| Compound | Symmetry | Method | Remark | Magnetic moment per formula unit [μB] |
|---|---|---|---|---|
| TaVSi | P-62m, #189 | PBEsol+SOC | - | 0.72 |
| Cr5IrTa6O24 | P2/m | r2SCAN+U | the magnetic order is undecided | 3.00 |
| NH4CrCl3 | Pnma | r2SCAN+rVV10 | - | 4.00 |
| FeRu2 | I4/mmm, #139 | PBEsol | - | 0.00 |
| NbCo2Pt | Fm-3m, #225 | LDA | - | 0.13 |
| La2FeAlO6 | Fm-3m, #225 | LAK | another spin order may be lower | 5.0 |
| CdMnS2 | P-3m1 | PBEsol | not the ground state | 4.95 |
| Hg3Cd8TcTe12 | P1, #1 | r2SCAN+rVV10 | - | 0.00 |
| vanadium monoboride | Pnma, #62 | r2SCAN | - | 0.00 |
| FeIr2Ge | Fm-3m | EV93 | another spin order may be lower | 3.71 |
| LaLuSe3 | Cmcm, #63 | vdW-DF3-opt2 | - | 0.00 |
| AgIrO2 | R-3m, #166 | HSE06 | - | 0.00 |
| tantalum dioxide | P21/c, #14 | r2SCAN+rVV10 | - | 0.00 |
| LiAgCdSnSe4 | Pc | r2SCAN | - | 0.00 |
| Eu(HF)(BF4)2F | P21/m, #11 | r2SCAN | - | 6.00 |
| Ca2FeO3Br | P4/nmm, #129 | r2SCAN+U+rVV10 | - | 0.00 |
| YFe2GaC | Cmcm, #63 | r2SCAN | - | 0.00 |
| MnFe4 | R-3m, #166 | optPBE-vdW | - | 9.15 |
| Ta2VCu | P42/mmc, #131 | optB88-vdW | another spin order may be lower | 0.72 |
| FePC | R-3m, #166 | rev-vdW-DF2 | another spin order may be lower | 1.07 |
| copper thiophosphate | Pmn21, #31 | r2SCAN | - | 0.00 |
| Sn3V2S2Se8 | P3m1 | vdW-DF-cx | another spin order may be lower | 2.25 |
| Mg3RuO5 | C2/m, #12 | r2SCAN | - | 0.00 |
| Ta4V5Al3 | Amm2, #38 | r2SCAN | - | 0.00 |
| MnFeNi | I4mm, #107 | PBE | not the ground state | 3.75 |
| PbBi2Te4 | R-3m, #166 | HSE06+D3 | - | 0.00 |
| NiRhPt2 | P4/mmm | r2SCAN | - | 2.77 |
| RbMnNpO6 | P312, #149 | r2SCAN | - | 0.00 |
| BaPtSb | P-6m2, #187 | r2SCAN+rVV10 | - | 0.00 |
| Zr4Mo3Re5 | P-6m2, #187 | r2SCAN | - | 0.00 |
| alpha-Ce3Al | - | r2SCAN | - | 2.70 |
| TlHgI3 | Pnma | r2SCAN+rVV10 | - | 0.00 |